Simulation summary

[HSE06] sodium hexafluorophosphate (R3̄, no. 148): calculated electronic band gap = 9.65 eV
[r2SCAN+U] wolframite-type iron(III) niobate: highest magnetic moment on any atom = 3.98 μ_B, magnetisation μ0M = 0.00 T, energy gain of the FM state over the most stable alternative spin configuration = -12.6 meV per magnetic atom
[PBE] gadolinium borate (Pnma, no. 62): calculated electronic band gap = 2.75 eV
[r2SCAN] tungsten: ρ(300 K) = 5.1 μΩ cm; vs expt.: resistivity 5.65 μΩ cm (bcc, 300 K)
[HSE06] BiH₃F₆ (R3, no. 146) (remark: without LO-TO splitting): highest-frequency Γ mode without LO–TO splitting = 2813 cm^-1
[PBE+D3(BJ)] AlB₃N₂P₂ (Cm, no. 8), ultrathin sheet, 2-layer: cleavage energy Ecl = 0.40 J m-2
[PBEsol] In₂AlNAs₂ (I4̄m2, no. 119): Hill shear modulus = 34.06 GPa, aggregate Young's modulus Y (VRH) = 89.33 GPa, C11 = 135.6 GPa, C12 = 41.50 GPa, C13 = 63.42 GPa, C33 = 104.1 GPa
[r2SCAN] HfTaV2S8 (P2/m) (remark: doubtful: the cells may be in different spin or electronic states, so their differences needn't come from the stated change): magnetic moment per atom = 0.23 μB/atom
[r2SCAN] YZr₅Pb₂Se (Amm2, no. 38): density = 8.29 g/cc, energy above the convex hull of competing phases = 70 meV/atom, cohesive energy = 5.13 eV per atom, density of states at the Fermi level = 0.34 per eV per atom
[r2SCAN+rVV10] HgZnBO₃ (Cm, no. 8): density = 6.29 g/cc, energy above the convex hull of competing phases = 96 meV/atom, cohesive energy = 4.54 eV per atom
[PET-OMAD-S (machine-learned potential)] Sn₂Ge₃SeTe₄ (Cm, no. 8) (remark: without LO-TO splitting): highest-frequency Γ mode without LO–TO splitting = 164 cm^-1
[r2SCAN] InSnF3 (R3m): calculated Kane energy EP of the lowest direct interband transition = 8.43 eV